AuAsO₂ (space group C2, no. 5); r2SCAN+rVV10 shifted to the HSE06 gap; computed onset above band gap 0.00 eV; onset of direct absorption at 10 per μm 2.62 eV; direct absorption at 589 nm 0.00 per μm; efficiency of an ideal solar cell 0.5 μm thick by direct absorption 15.7 %